DFT results

With DFT-LDA, we obtain for cubic BaLu2O4 (Fd-3m) a cell volume of 899.9 Å³, a number of formula units Z of 8 and a volume per atom of 16.07 Å³.